Computed values

| formula | theory | remark | result |
|---|---|---|---|
| bct In (101) grown on cubic PrB<sub>6</sub> (111), coincidence cell 2 | r2SCAN+rVV10 | - | work of separation 0.928 J/m²; shortest distance across 2.44 Å; contact potential -0.0465 eV |
| tetragonal SrMoO<sub>4</sub> (001) grown on cubic SiGe (110) | r2SCAN+rVV10 | - | work of separation 0.87 J/m²; shortest distance across 1.69 Å; interface dipole -1.17 eV |
| P63/m Si3N4(10-10) on Fm-3m PbS(100) | r2SCAN+rVV10 | - | work of separation 1.29 J/m²; shortest distance across 2.13 Å; interface dipole 1.55 eV |
| cubic YN (100) grown on orthorhombic inverse perovskite Sr<sub>3</sub>SiO (100) | r2SCAN+rVV10 | - | work of separation 0.57 J/m²; shortest distance across 2.70 Å; interface dipole 0.59 eV |
| NaCl-type KI (100) grown on cubic RbI (100) | r2SCAN+rVV10 | - | work of separation 0.312 J/m²; shortest distance across 3.52 Å; interface dipole 0.266 eV |
| orthorhombic BaZnOS (010) grown on orthorhombic As<sub>2</sub>O<sub>5</sub> (100) | r2SCAN+rVV10 | - | work of separation 0.94 J/m²; shortest distance across 1.73 Å; interface dipole -0.80 eV |
| tetragonal Nb<sub>3</sub>B<sub>2</sub> (100) grown on zircon-type HfSiO<sub>4</sub> (100) | r2SCAN+rVV10 | this method failed a lab check: work of separation | work of separation 2.01 J/m² |
| cubic LaPd<sub>3</sub> (110) grown on cubic TiRu (110) | r2SCAN+rVV10 | - | work of separation 4.00 J/m²; shortest distance across 2.47 Å; contact potential -0.455 eV |
| orthorhombic Ti<sub>6</sub>Ge<sub>5</sub> (110) grown on cubic RuAl (100) | r2SCAN+rVV10 | - | work of separation 5.38 J/m²; shortest distance across 2.29 Å; contact potential 0.16 eV |
| CrB-type NiB (111) grown on trigonal CdAs<sub>2</sub>O<sub>6</sub> (10-11) | r2SCAN+rVV10 | this method failed a lab check: work of separation | work of separation 1.40 J/m² |
| cubic Cu<sub>3</sub>Au (100) grown on tetragonal WO<sub>3</sub> (001) | r2SCAN+rVV10 | this method failed a lab check: work of separation | work of separation 1.13 J/m² |
| cubic Ar (111) grown on InSe (0001) [P6<sub>3</sub>/mmc] | r2SCAN+rVV10 | - | work of separation 0.120 J/m²; shortest distance across 3.78 Å; interface dipole -0.0847 eV |
| tetragonal TiAl<sub>3</sub> (112) grown on orthorhombic LaBO<sub>3</sub> (100) | r2SCAN+rVV10 | this method failed a lab check: work of separation | work of separation 1.12 J/m² |
| orthorhombic Pd<sub>2</sub>B (010) grown on anti-K2NiF4-type Ca<sub>4</sub>Bi<sub>2</sub>O (001) | r2SCAN+rVV10 | this method failed a lab check: work of separation | work of separation 1.72 J/m² |
| cation-ordered rock-salt Li<sub>3</sub>NbO<sub>4</sub> (110) grown on cubic CdS (110) | r2SCAN+rVV10 | - | work of separation 0.538 J/m²; shortest distance across 2.24 Å; interface dipole -0.866 eV |
| orthorhombic IrSi (011) grown on hexagonal WC (10-10) | r2SCAN+rVV10 | - | work of separation 3.01 J/m²; shortest distance across 1.83 Å; contact potential -0.633 eV |
| Pnnm RuSb2(010) on R-3m Sr2NBr(10-11) | r2SCAN+rVV10 | - | work of separation 0.59 J/m²; shortest distance across 2.80 Å; interface dipole 1.44 eV |
| C2/m TiO(20-1) on R-3m PtCoO2(01-12) | r2SCAN+rVV10 | - | work of separation 3.28 J/m²; shortest distance across 2.10 Å; contact potential -2.17 eV |
| P-62m TaN(10-11) on P63/mmc Ti2AlC(0001) | r2SCAN+rVV10 | - | work of separation 4.18 J/m²; shortest distance across 1.91 Å; contact potential -0.83 eV |
| tetragonal Ba<sub>2</sub>HfS<sub>4</sub> (001) grown on rhombohedral Fe<sub>2</sub>O<sub>3</sub> (10-11) | r2SCAN+rVV10 | - | work of separation 0.900 J/m²; shortest distance across 2.33 Å; interface dipole -2.05 eV |
| P63/mcm Ti5Si3(10-10) on Pa-3 PdAs2(110) | r2SCAN+rVV10 | - | work of separation 3.23 J/m²; shortest distance across 2.32 Å; contact potential -1.20 eV |